Computed values

- TiMo2Ni9 (Fmmm): PET-OMat-S (machine-learned potential) (remark: without LO-TO splitting) maximum zone-center phonon frequency (no LO-TO splitting) 268 cm-1
- Hf₃VS₈ (P2/m, No. 10), Nb substitutional on Hf (site 1 of 3), 1 in 6: PBEsol+DMFT highest long-lived on-site d-electron moment in the paramagnetic (PM) phase 1.364 Bohr magnetons, maximum instantaneous local moment of a d shell 2.074 Bohr magnetons
- tribarium tungstate (Fm-3m, No. 225): r²SCANh net magnetization 0.00 Bohr magnetons per atom
- AuCr₂Se₄ (Fd-3m, No. 227): r²SCAN modulus of rigidity (G) 18.5 GPa, E 51.6 GPa, Poisson's ratio σ 0.39, density ρ 6.82 g/cm³, bulk modulus B 79.7 GPa, A^U 0.33